Calculated properties

Compound, Symmetry, Case, Theory, net spin moment [μ_B/atom]
CePt2In2, No. 11, -, r2SCAN, 0.0
Ir5Be3Si2, I4/m, -, r2SCAN, 0.0
AuZn2Bi, No. 194, -, r²SCAN+rVV10, 0.0
Li2Ti4C5, No. 164, -, PBEsol, 0.0
C12H12N8NiO, P-1, -, r²SCAN+rVV10, 0.0
AlHf4N3, No. 194, -, r2SCAN, 0.0
Ag2Zn2ThSiO4(AsO4)2, No. 142, -, r2SCAN, 0.0
Y5NiIn2, No. 55, -, r2SCAN, 0.0
La5YAg4, No. 123, -, r2SCAN, 0.0
Cr2NiAg, P4/mmm, on the lattice of Cr2NiCu, HSE06, 0.0
PtGeS, No. 29, -, r2SCAN, 0.0
Ga7AlO12, P-1, -, r2SCAN, 0.0